Computed values

formula; symmetry; case; method; result
Zr3Pt4Sb4; I-42m, #121; absolute temperature 600 K; DFT (r2SCAN); "frequency ω at which the normalized cumulative κL reaches 50% 42 1/cm; frequency ω at which the normalized cumulative κL reaches 90% 90 1/cm"
Tb4N2Se3; C2/m, #12; absolute temperature 300 K; DFT (r2SCAN); "frequency ω at which the normalized cumulative κL reaches 50% 50 1/cm; frequency ω at which the normalized cumulative κL reaches 90% 140 1/cm"
Rb4Mg3H10; Cmce, #64; absolute temperature 300 K; DFT (r2SCAN); "frequency ω at which the normalized cumulative κL reaches 50% 39 1/cm; frequency ω at which the normalized cumulative κL reaches 90% 86 1/cm"
HfTa(PO4)3; R3c, #161; absolute temperature 300 K; DFT (r2SCAN); frequency ω at which the normalized cumulative κL reaches 90% 220 1/cm